DFT results

We ran r2SCAN+rVV10 on zirconium copper silicide (ZrCuSi) [Pnma] and found that its total magnetic moment is 0.00 μB per formula unit.

When Hf2FePt3 intermetallic [R-3m] is calculated with GGA-PBE (remark: another spin order may be lower), the magnetic moment is 2.03 μB/formula unit.

When MnHg4 intermetallic [C2/m] is calculated with r²SCAN, the magnetic moment per formula unit is 0.00 μB.

We ran r²SCAN on actinium palladium silicide (Ac2Pd6Si) [P4mm] and found that its net magnetic moment is 0.00 μB per formula unit.

We ran r2SCAN+rVV10 on RbLiTe [P4/nmm] and found that its net moment per formula unit is 0.00 μB.

When Fe-Cl boracite (Fe3B7O13Cl) [R3c] is calculated with r2SCAN+U, the net moment per formula unit is 0.00 μB.

We ran HSE on Ga4CuAs3S2 [I-4m2] and found that its magnetic moment per formula unit is 0.00 μB.

We ran r2SCAN+rVV10 on Al15CoSb12As4 [R3m] and found that its net magnetic moment per f.u. is 2.01 μ_B.